Calculations on Ag₃MoI₂Cl₆ in C2/m with r2SCAN+U+rVV10 yield a net magnetic moment μ of 0.08 μB per atom.